Mg-Ni-Pd-Ga compound Mg<sub>3</sub>NiPd<sub>2</sub>Ga<sub>3</sub> [P-62m] by PBEsol+DMFT => coefficient of the T-linear term in the electronic heat capacity 7.119 mJ/(mol K²)
La-Co-Al compound La<sub>2</sub>Co<sub>2</sub>Al [Immm] by PBEsol+DMFT => coefficient of the T-linear term in the electronic heat capacity 9.880 mJ/(mol K²)
Ti3ZnAl2 [P4/mmm] by PBEsol+DMFT => coefficient of the T-linear term in the electronic heat capacity 18.162 mJ/(mol K²)
Cr3Si-type Ti<sub>3</sub>Pt, at 4.5 GPa by PBEsol+DMFT => coefficient of the T-linear term in the electronic heat capacity 14.888 mJ/(mol K²)
Hf<sub>2</sub>PdP (hafnium palladium phosphide) [Cmcm] by PBEsol+DMFT => coefficient of the T-linear term in the electronic heat capacity 6.540 mJ/(mol K²)
GeCu<sub>3</sub>O<sub>4</sub> [Pc], on the lattice of SnCu3O4 by PBEsol+DMFT => coefficient of the T-linear term in the electronic heat capacity 32.256 mJ/(mol K²)
NbSn3S8 [P-3m1] by PBEsol+DMFT => coefficient of the T-linear term in the electronic heat capacity 18.16 mJ/(mol K²)
Z-phase NbCrN, -0.8% biaxial strain in the (100) plane by PBEsol+DMFT => coefficient of the T-linear term in the electronic heat capacity 3.096 mJ/(mol K²)